## fcc palladium
DFT (PBEsol) results
polycrystalline longitudinal elastic wave velocity vl: 4.776 km s⁻¹
shear sound speed (polycrystalline): 2.075 km s⁻¹
ΘD (elastic): 285.4 K
experimental value: longitudinal speed of sound 4.57 km/s (ultrasonic), transverse speed of sound 1900 m/s (fcc), Debye temperature 270 K (resistivity, high-temperature value, from about a third of theta to theta)

## RhAgSc2 (space group P4/mmm)
DFT (PBEsol) results
polycrystalline longitudinal elastic wave velocity vl: 4.978 km s⁻¹
shear sound speed (polycrystalline): 2.401 km s⁻¹
ΘD (elastic): 308.6 K